Calculations on La2Pd6AlB [R-3m] with r2SCAN meta-GGA yield an intensity reflection coefficient at 450 nm of 47 %, an intensity reflection coefficient at 550 nm of 49 %, an intensity reflection coefficient at 633 nm of 45 % and an intensity reflection coefficient at 650 nm of 45 %.
With r2SCAN meta-GGA, we obtain for Hf2IrCu [P4/mmm] an E_form of -0.60 eV/atom.